CsKSiTe2Se (space group C2/m) by r²SCAN+rVV10 => energy above hull 31 meV/atom, cohesive energy 3.28 eV/atom, density 3.85 g/cm³, formation energy with spin-orbit coupling -0.902 eV/atom
elpasolite Cs2NaYbCl6 by r²SCAN+rVV10 => energy above hull 0.0 meV/atom, cohesive energy 3.71 eV/atom, density 3.79 g/cm³, formation energy with spin-orbit coupling -2.443 eV/atom